Computed values

With HSE06, we obtain for LiCrBr4 [#10] a theoretical least direct gap of 2.83 eV. With PET-OMat-S (machine-learned potential), we obtain for Ag7Co3 [#12] a shear modulus (Hill average) of 30.11 GPa, a Young's modulus (Hill average) of 82.26 GPa, a Poisson's ratio (Hill average) of 0.366, a longitudinal speed of sound in a polycrystal of 3.815 km/s, a transverse speed of sound in a polycrystal of 1.755 km/s and an elastic Debye temperature of 234.5 K. Calculations on CuNi3O4 [#65] with r2SCAN+U yield a rms displacement along one axis at 0 K (Cu) of 0.039 Å, a rms displacement along one axis at 0 K (Ni) of 0.038 Å and a rms displacement along one axis at 0 K (O) of 0.054 Å. Calculations on Pb3P6O6N8 [#147] with r2SCAN shifted to the HSE06 gap + SOC yield a refractive index at long wavelengths of 2.12, an electronic permittivity of 4.49, a refractive index at 589 nm of 2.18, a birefringence at long wavelengths of 0.034, a birefringence at 589 nm of 0.038 and a Abbe number of 27. Calculations on HfSnSe3 [Pnma] with r2SCAN+rVV10 yield a nearest neighbours (Hf–Se) of 2.65 Å and a nearest neighbours (Sn–Se) of 2.72 Å. Calculations on a neutral carbon-on-boron antisite in NpB2C [#166] (24-atom host supercell) with PBEsol yield a largest shift of a host atom of 0.115 Å. With MACE-MPA-0 (machine-learned potential), we obtain for Ba2TlNbO6 [Fm-3m] a lowest optical phonon at the zone centre (negative if imaginary) of -108.1 cm⁻¹. With MACE-MPA-0 (machine-learned potential), we obtain for MnAg3 [#139] (remark: not the ground state) a lowest optical phonon at the zone centre (negative if imaginary) of 74.77 cm⁻¹. Calculations on EuI2·2H2O [#15] with r²SCAN yield a distance to the next valence band of its spin of 0.00 eV and a distance to the valence top of the other spin of 2.46 eV. Calculations on K3TiBr7 [#8] with r2SCAN+rVV10 yield a hole mass (along [101]) of 0.56 m_e and a hole mass (at 13° from [10−1]) of 26 m_e. Calculations on recoil-free γ-ray resonance absorption by osmium-189 in Ba3OsN3 [#176] with r²SCAN yield an isomer shift against a source of ¹⁸⁹Ir (Os) of -2.24 mm/s. With r²SCAN, we obtain for UNb3 [#11] a formation energy of 0.02 eV per atom. Calculations on YP(100) on an AlInP2(001) [zincblende (100)] substrate with r2SCAN+rVV10 with HSE06 band edges (remark: this method failed a lab check: a barrier's change between two metals on one substrate) yield an electron barrier of 1.70 eV and a hole barrier of 0.49 eV. Calculations on Cd2ZrF8 [#121] with r²SCAN yield a hole mass (in the ab plane) of 3.0 m_e and a hole mass (along c) of 4.9 m_e. With r²SCAN, we obtain for SrZr(BO3)2 [#148] (T/K = 600) a lattice thermal conductivity of 2.5 W/(m K), an isotopically pure lattice thermal conductivity of 2.5 W/(m K), a lattice thermal conductivity in 100 nm grains of 2.2 W/(m K), a lattice thermal diffusivity of 0.85 mm²/s, an isochoric heat capacity of 2.88 MJ/(m³ K) and a heat capacity weighted anharmonic linewidth percent of frequency of 4.8. With r²SCAN, we obtain for Ba3Ca2Si2N6 [#15] a highest mode slope of 8.3 cm-1/GPa, a highest mode Gruneisen parameter of 0.83, a least Gruneisen parameter of modes from 50 cm-1 of 0.37 and a bulk modulus of 83 GPa. With HSE06, we obtain for Sr2Ir3O8 [#12] a theoretical band gap of 1.43 eV. Calculations on Mn6GePo4 [#139] with r2SCAN+rVV10 yield a formation energy of -0.28 eV per atom. With r²SCAN, we obtain for FePd2ZnP [#129] a density of 8.64 g/cm³, an energy above competing phases of 78 meV/atom, a cohesive energy of 3.97 eV/atom and a states at Fermi level of 0.44 per eV per atom. With HSE06, we obtain for K2PbP4O12 [#82] an electronic permittivity of 2.55, a refractive index of 1.60, a birefringence of 0.004, a reflectance below the gap of 0.053 and an electronic polarisability of 23.0 Å³ per formula unit. Calculations on Bi2ZnPdO6 [#146] with HSE06 + SOC yield a undoped Seebeck coefficient with scattering by density of states (900 K) of -968 μV/K. With r²SCAN, we obtain for Cs3Ga2F9 [P63/mmc] (at 300 K) a median free path (heat carriers) of 6.2 nm, a median speed (heat carriers) of 1.5 km/s and a median lifetime (heat carriers) of 3.9 ps. With r²SCAN, we obtain for La2YPd2AgIn3 [#38] a resistivity times mean free path along worst axis of 42.5 ×10⁻¹⁶ Ω m². With the study of a defect in HSE06 (with r2SCAN's lattice and size correction), we obtain for phosphorus at the tellurium position in Si19Te8 [#161] a defect's donor level by HSE06, below the conduction-band bottom of 1.03 eV, a defect's acceptor level by HSE06, above the valence-band top of 0.40 eV and a defect's deepest level by HSE06, from the nearer band edge of 0.40 eV. Calculations on melt-quenched amorphous Hf0.6Y0.3Al0.1O0.72N0.72 with r2SCAN+rVV10 (remark: a learned potential made the glass) yield a harmonic heat capacity (100 K) of 0.127 J/(g K), a harmonic heat capacity (150 K) of 0.185 J/(g K), a harmonic heat capacity (200 K) of 0.232 J/(g K), a harmonic heat capacity (250 K) of 0.267 J/(g K), a harmonic heat capacity (300 K) of 0.292 J/(g K) and a harmonic heat capacity (400 K) of 0.325 J/(g K). With HSE06, we obtain for SrMn4O8 [C2/m] a Young's modulus in HSE06 of 118 GPa, a shear modulus in HSE06 of 47 GPa, a bulk modulus in HSE06 of 83 GPa and an acoustic impedance of 24.26 MRayl. With r²SCAN, we obtain for Au5In [#155] an elastic constant (C11) of 168 GPa, an elastic constant (C12) of 136 GPa, an elastic constant (C13) of 117 GPa, an elastic constant (C33) of 166 GPa, an elastic constant (C44) of 17.1 GPa and an elastic constant (C14) of 0.4 GPa. Calculations on BaLa2MnSe5 [#140] with r2SCAN+rVV10 shifted to the HSE06 gap yield a theoretical onset above band gap of 0.49 eV, an onset of direct absorption at 10 per μm of 2.83 eV, a direct absorption at 589 nm of 0.79 per μm and an efficiency of an ideal solar cell 0.5 μm thick by direct absorption of 15.7 %. Calculations on Pb4(CO3)Cl6·H2O [#11] with HSE06 yield a theoretical least direct gap of 4.70 eV, a theoretical band gap with spin-orbit coupling of 4.00 eV and a theoretical least direct gap with spin-orbit coupling of 4.04 eV. With r²SCAN, we obtain for LaRh2In [#123] a colour CIELAB (L*) of 75, a colour CIELAB (a*) of 2, a colour CIELAB (b*) of 8 and a colour CIELAB (C*) of 8. Calculations on C8H13CuN5O7 [#2] with HSE06 yield a theoretical band gap of 3.66 eV. With r²SCAN, we obtain for Zn3BeS4 [#121] a density of 3.81 g/cm³, an energy above competing phases of 12 meV/atom and a cohesive energy of 3.53 eV/atom.